Simulation summary

DFT-LDA run on NaCl-type barium monoxide finished: unit-cell volume (Z = 4) = 164.7 Å³, volume per atom = 20.59 Å³